Computed values

Task: estimate the r2SCAN+rVV10 result for La5Se5S in C2/m.
Answer: absorptive part of the interband relative permittivity at 3 eV 1.7 and absorptive part of the interband relative permittivity at 5 eV 7.2